Simulation summary

formula	symmetry	theory	formation energy [eV per atom]
MgTeO3	R-3	DFT-r2SCAN	-1.86